{"compound": "Ti2CrRu", "space_group": "P4/mmm", "method": "r2SCAN", "Bader volume averaged over Ti sites [Å3]": 10.2, "Bader volume averaged over Cr sites [Å3]": 17.1, "Bader volume averaged over Ru sites [Å3]": 20.5}
{"compound": "YGa2Bi", "space_group": "P4/mmm, tetragonal", "method": "r2SCAN", "Bader volume averaged over Y sites [Å3]": 16.6, "Bader volume averaged over Ga sites [Å3]": 22.7, "Bader volume averaged over Bi sites [Å3]": 30.4}
{"compound": "CsRbPdF4", "space_group": "Pmmm, orthorhombic", "method": "r2SCAN", "Bader volume averaged over Cs sites [Å3]": 33.8, "Bader volume averaged over Rb sites [Å3]": 25.3, "Bader volume averaged over Pd sites [Å3]": 19.2, "Bader volume averaged over F sites [Å3]": 15.9}
{"compound": "Sc3Au4Sn4", "space_group": "Immm, orthorhombic", "method": "r2SCAN", "Bader volume averaged over Sc sites [Å3]": 13.3, "Bader volume averaged over Au sites [Å3]": 24.9, "Bader volume averaged over Sn sites [Å3]": 24.9}
{"compound": "Hf3ZrN3", "space_group": "I-43m", "method": "r2SCAN", "Bader volume averaged over Hf sites [Å3]": 13.5, "Bader volume averaged over Zr sites [Å3]": 16.7, "Bader volume averaged over N sites [Å3]": 12.1}
{"compound": "Hf3Ru4Sb", "space_group": "R-3m, rhombohedral", "method": "r2SCAN", "Bader volume averaged over Hf sites [Å3]": 12.6, "Bader volume averaged over Ru sites [Å3]": 19.4, "Bader volume averaged over Sb sites [Å3]": 18.9}
{"compound": "Y5GaSe4", "space_group": "I4/m", "method": "r2SCAN", "Bader volume averaged over Y sites [Å3]": 16.3, "Bader volume averaged over Ga sites [Å3]": 34.5, "Bader volume averaged over Se sites [Å3]": 32.1}
{"compound": "Y4Ru3Au", "space_group": "P4/mmm, tetragonal", "method": "r2SCAN", "Bader volume averaged over Y sites [Å3]": 14.6, "Bader volume averaged over Ru sites [Å3]": 25.8, "Bader volume averaged over Au sites [Å3]": 26.9}
{"compound": "LaRhCN", "space_group": "P4/nmm, tetragonal", "method": "r2SCAN", "Bader volume averaged over La sites [Å3]": 19.2, "Bader volume averaged over Rh sites [Å3]": 14.7, "Bader volume averaged over C sites [Å3]": 7.4, "Bader volume averaged over N sites [Å3]": 13.2}
{"compound": "ScV4Mn5", "space_group": "P4/mmm", "method": "r2SCAN", "Bader volume averaged over Sc sites [Å3]": 12.8, "Bader volume averaged over V sites [Å3]": 12.2, "Bader volume averaged over Mn sites [Å3]": 16.9}
{"compound": "MgPd14Bi", "space_group": "P4/mmm, tetragonal", "method": "r2SCAN", "Bader volume averaged over Mg sites [Å3]": 5.5, "Bader volume averaged over Pd sites [Å3]": 16.1, "Bader volume averaged over Bi sites [Å3]": 17.3}
{"compound": "ScZrCu", "space_group": "C2/m, monoclinic", "method": "r2SCAN", "Bader volume averaged over Sc sites [Å3]": 13.8, "Bader volume averaged over Zr sites [Å3]": 22.5, "Bader volume averaged over Cu sites [Å3]": 21.8}
{"compound": "C30H16N4", "space_group": "P-1, triclinic", "method": "r²SCAN+rVV10", "Bader volume averaged over C sites [Å3]": 10.0, "Bader volume averaged over H sites [Å3]": 6.3, "Bader volume averaged over N sites [Å3]": 22.5}
{"compound": "K2CaTa2O7", "space_group": "I4/mmm, tetragonal", "method": "r2SCAN", "Bader volume averaged over K sites [Å3]": 19.0, "Bader volume averaged over Ca sites [Å3]": 12.4, "Bader volume averaged over Ta sites [Å3]": 8.9, "Bader volume averaged over O sites [Å3]": 14.5}
{"compound": "Ag2Au3F6", "space_group": "R-3c, rhombohedral", "method": "r2SCAN", "Bader volume averaged over Ag sites [Å3]": 17.2, "Bader volume averaged over Au sites [Å3]": 19.1, "Bader volume averaged over F sites [Å3]": 13.0}
{"compound": "Ba2NiRhSi2", "space_group": "P-4m2", "method": "r²SCAN+rVV10", "Bader volume averaged over Ba sites [Å3]": 39.4, "Bader volume averaged over Ni sites [Å3]": 14.4, "Bader volume averaged over Rh sites [Å3]": 20.9, "Bader volume averaged over Si sites [Å3]": 23.6}